Compound, Symmetry, experiment, Theory, Result
SeO2, P42/mbc, formation enthalpy = -53.8 kcal/mol (298 K), the RPA on formation and cohesion (on r2SCAN's orbitals), RPA atomization energy per atom 3.18 eV/atom; formation energy from exact exchange plus RPA correlation (EXX+RPA) -0.75 eV/atom
BeFe2Ti3, P4/mmm, -, the RPA on formation and cohesion (on r2SCAN's orbitals), RPA atomization energy per atom 4.55 eV/atom